Calculated properties

Crystal & Space group & System & Method & Remark & Result \\
\hline
Y$_{2}$Co$_{4}$Si$_{3}$P & P4mm & - & PBEsol & - & volume 14.0 Å³ per atom \\
BiRuSe & P21/c & As on Se's site & r2SCAN with HSE06 band edges & - & transition level above valence band (0/-1) 0.01 eV; transition level below conduction band (0/-1) 0.94 eV \\
NbSi & P213 & - & r2SCAN & - & unscreened plasma energy of free electrons 3.94 eV; lowest plasmon 19.77 eV; sunlight absorbed by an opaque piece 46 %; daylight through a 10 nm film 23 %; mean interband ε2 from 800 to 2500 nm 33 \\
WRuIr$_{2}$ & Ama2 & - & r2SCAN & - & permittivity at 633 nm (ε1) 18; permittivity at 633 nm (ε2) 34 \\
ordered SrIn$_{0.5}$Al$_{3.5}$ & P-4m2 & - & r2SCAN & - & interband ε2 (3 eV) 21; interband ε2 (5 eV) 3.7 \\
Nb2PtSi2 & C2/m & neutral O interstitial, 30-atom cell & OFR2 & doubtful: the average over energy may be far from the value at the Fermi level itself, and can even change the other way & density of states within about 0.4 eV of the Fermi level 0.447 states/eV per atom \\
Ba$_{2}$PbF$_{6}$ & Immm & +0.8% biaxial strain in the (010) plane & HSE06+BSE & - & binding energy of the lowest direct exciton 1.468 eV; energy of the lowest bright exciton 5.169 eV; refractive index at 589 nm with excitons 1.718 \\
Ba3Ni4Ge4 & Immm & - & r2SCAN & - & nearest neighbours (Ni–Ge) 2.39 Å; nearest neighbours (Ba–Ni) 3.22 Å; nearest neighbours (Ba–Ge) 3.29 Å \\